First-principles data

[r²SCAN] Sr₆AsP₂At₃ [#12], uniaxial [100] strain of +1%: lattice parameter a = 8.026 Å, unit-cell parameter b = 13.74 Å, c-axis length = 16.22 Å, density ρ = 4.870 g/cc, average distance from each atom to its closest neighbor = 3.192 Å, distance from phosphorus to the closest atom in its first coordination shell = 3.037 Å
[r²SCAN] LiCd₂AlSe₄ [#82], Ni-on-Al substitution, 1 in every 5 substituted: lattice parameter a = 5.888 Å, c-axis length = 11.81 Å, mean dopant-site bond length (CN = 4) = 2.348 Å, relative change in mean atomic volume = -0.423 %
[r²SCAN] FeIr₈ [#139]: lattice parameter a = 8.118 Å, c-axis length = 3.827 Å, density ρ = 20.99 g/cc, average distance from each atom to its closest neighbor = 2.694 Å, distance from iridium to the closest atom in its first coordination shell = 2.689 Å, maximum distance from Ir to its first-shell neighbors = 2.723 Å
[r²SCAN] Mg5NiO6 [C2/m]: lattice parameter a = 5.140 Å, unit-cell parameter b = 8.901 Å, c-axis length = 5.138 Å, density ρ = 4.139 g/cc, average distance from each atom to its closest neighbor = 2.094 Å, conventional-cell β = 109.5 degrees
[r²SCAN] MgAgBi [#129], Se-on-Bi substitution, 1 in every 8 substituted: lattice parameter a = 4.370 Å, c-axis length = 7.261 Å, mean dopant-site bond length (CN = 9) = 3.147 Å, relative change in mean atomic volume = -1.796 %
[r²SCAN] ordered Ge₁.₂₅Si₁.₇₅C [#6], external pressure of 20 GPa: lattice parameter a = 6.845 Å, unit-cell parameter b = 3.327 Å, c-axis length = 10.18 Å, density ρ = 4.622 g/cc, average distance from each atom to its closest neighbor = 1.997 Å, distance from silicon to the closest atom in its first coordination shell = 1.837 Å
[r²SCAN] LaY₂Co₄Ga₂ [#12], uniaxial [001] strain of +1.5%: lattice parameter a = 10.21 Å, unit-cell parameter b = 4.169 Å, c-axis length = 8.124 Å, density ρ = 6.781 g/cc, average distance from each atom to its closest neighbor = 2.558 Å, distance from lanthanum to the closest atom in its first coordination shell = 2.679 Å
[r²SCAN] Ga₂AlPAs₂ [#156], external pressure of 3 GPa: lattice parameter a = 3.912 Å, c-axis length = 19.18 Å, density ρ = 4.537 g/cc, average distance from each atom to its closest neighbor = 2.379 Å, ⟨d_NN⟩ (Ga site, 4-fold coordination) = 2.396 Å
[PBEsol] Co5Pt2Pd [Pmm2]: lattice parameter a = 3.691 Å, unit-cell parameter b = 3.698 Å, c-axis length = 7.187 Å
[r2SCAN+rVV10] 2H-WTe2 [P63/mmc], +1.6% biaxial strain in the (0001) plane: lattice parameter a = 3.596 Å, c-axis length = 14.10 Å, density ρ = 9.235 g/cc, average distance from each atom to its closest neighbor = 2.733 Å, distance from tungsten to the closest atom in its first coordination shell = 2.733 Å, maximum distance from W to its first-shell neighbors = 2.733 Å [expt.: unstrained WTe2 (orthorhombic, Pmn21): density = 9.49 g/cm³]
[HSE06] CaPb₃Ge₂O₈ [#5], uniaxial [010] strain of +0.5%: lattice parameter a = 6.967 Å, unit-cell parameter b = 9.893 Å, c-axis length = 6.958 Å, density ρ = 7.123 g/cc, average distance from each atom to its closest neighbor = 1.933 Å, distance from calcium to the closest atom in its first coordination shell = 2.370 Å
[r²SCAN] Ti₂GaN MAX phase, uniaxial [11̄00] strain of +1.6%: lattice parameter a = 3.031 Å, c-axis length = 13.19 Å, density ρ = 5.731 g/cc, average distance from each atom to its closest neighbor = 2.252 Å, distance from titanium to the closest atom in its first coordination shell = 2.080 Å, maximum distance from Ti to its first-shell neighbors = 2.098 Å [expt.: unstrained Ti2GaN (P63/mmc): density = 5.75 g/cm³ (theoretical density from lattice parameters); unstrained Ti2GaN (hexagonal, P63/mmc): a = 3.003 Å]
[r²SCAN] Sr₂MgTeO₆ [#12], Bi-on-Sr substitution, 1 in every 6 substituted: lattice parameter a = 9.810 Å, unit-cell parameter b = 5.652 Å, c-axis length = 5.707 Å, mean dopant-site bond length (CN = 12) = 2.842 Å, relative change in mean atomic volume = 3.287 %
[r²SCAN] ordered Cd₀.₆Zn₀.₄Se₀.₂Te₀.₁S₀.₇ [#6]: lattice parameter a = 7.063 Å, unit-cell parameter b = 4.088 Å, c-axis length = 17.13 Å, density ρ = 4.899 g/cc, average distance from each atom to its closest neighbor = 2.457 Å, conventional-cell β = 97.75 degrees
[r²SCAN] HfNbCS [#187], Ti-on-Nb substitution, 1 in every 8 substituted: lattice parameter a = 3.348 Å, c-axis length = 11.70 Å, mean dopant-site bond length (CN = 3) = 2.214 Å, relative change in mean atomic volume = -0.482 %
[RPBE] Cs₂SnP₂Se₆ [#14] (remark: it relaxed far from the starting structure): lattice parameter a = 10.923 Å, unit-cell parameter b = 14.214 Å, c-axis length = 11.715 Å, angle β between lattice vectors a and c = 95.57 degrees